First-principles data

| compound | space group | method | remark | ΔHf [eV atom⁻¹] |
|---|---|---|---|---|
| tetragonal Al₃BiTe₂ | No. 139 | HSE06 | doubtful: it includes the strain energy of another functional's geometry | -0.14 |
| TiWB2 | Pmc21 | r2SCAN | - | -0.82 |
| Li2B | R-3m | HSE06 | doubtful: it includes the strain energy of another functional's geometry | -0.09 |
| tetragonal HgZnGeS₄ | No. 82 | r2SCAN+rVV10 | - | -0.51 |
| NaCr2Se4 | P2/m | r2SCAN | - | -0.91 |
| C13H14N2O3S | P-1 | r2SCAN+rVV10 | - | -0.23 |
| rhombohedral Sc₂Ni₄Ga₃ | No. 166 | r2SCAN | - | -0.53 |
| trigonal Hf₂TeSe₆ | No. 162 | LDA | doubtful: it includes the strain energy of another functional's geometry | -0.86 |